With HSE, we obtain for CrCaP$_{2}$O$_{7}$ [P$\bar{1}$] an ε$_{∞}$ of 2.83, a RI of 1.68, a birefringence of 0.030, an electronic zero-frequency reflectivity R(0) of 0.065 and an electronic contribution to the polarizability of 11.9 Å³ per formula unit.
Calculations on VNbO$_{4}$ [P2/c] with HSE yield an ε$_{∞}$ of 5.46, a RI of 2.34, a birefringence of 0.122, an electronic zero-frequency reflectivity R(0) of 0.160 and an electronic contribution to the polarizability of 9.36 Å³ per formula unit.
Calculations on β-ZnPrPO with r²SCAN yield an ε$_{∞}$ of 7.88, a phonon contribution to the static permittivity of 10.1, a RI of 2.81, a birefringence of 0.184, an electronic zero-frequency reflectivity R(0) of 0.225 and an electronic contribution to the polarizability of 12.1 Å³ per formula unit.
With r²SCAN, we obtain for SrBa$_{4}$F$_{10}$ [I4/m] an ε$_{∞}$ of 2.25, a phonon contribution to the static permittivity of 5.31, a RI of 1.50, a birefringence of 0.000, an electronic zero-frequency reflectivity R(0) of 0.040 and an electronic contribution to the polarizability of 20.1 Å³ per formula unit.
Calculations on Sr6YGa(BO3)6 [R-3] with r²SCAN yield an ε$_{∞}$ of 3.06, a phonon contribution to the static permittivity of 7.38, a RI of 1.75, a birefringence of 0.020, an electronic zero-frequency reflectivity R(0) of 0.074 and an electronic contribution to the polarizability of 38.0 Å³ per formula unit.
Calculations on ferric niobate [C2/m] with r2SCAN+U and HSE06 yield an ε$_{∞}$ of 4.70, a phonon contribution to the static permittivity of 14.4, a RI of 2.17, a birefringence of 0.093, an electronic zero-frequency reflectivity R(0) of 0.136 and an electronic contribution to the polarizability of 10.1 Å³ per formula unit.
Calculations on xenotime thulium(III) phosphate with HSE yield an ε$_{∞}$ of 3.03, a RI of 1.74, a birefringence of 0.091, an electronic zero-frequency reflectivity R(0) of 0.073 and an electronic contribution to the polarizability of 6.62 Å³ per formula unit. In experiments on it, the refractive index is 1.678 (at 589 nm, in the basal plane).
With r²SCAN, we obtain for BeZnS$_{2}$ [Cm] an ε$_{∞}$ of 5.22, a phonon contribution to the static permittivity of 2.79, a RI of 2.28, a birefringence of 0.028, an electronic zero-frequency reflectivity R(0) of 0.153 and an electronic contribution to the polarizability of 9.40 Å³ per formula unit.
With r²SCAN, we obtain for CdAg$_{2}$GeS$_{4}$ [Pmn2$_{1}$] an ε$_{∞}$ of 6.30, a phonon contribution to the static permittivity of 2.96, a RI of 2.51, a birefringence of 0.090, an electronic zero-frequency reflectivity R(0) of 0.185 and an electronic contribution to the polarizability of 28.0 Å³ per formula unit.
Calculations on Ba2MgS3 [Pnma] with HSE yield an ε$_{∞}$ of 4.45, a RI of 2.11, a birefringence of 0.002, an electronic zero-frequency reflectivity R(0) of 0.127 and an electronic contribution to the polarizability of 21.0 Å³ per formula unit.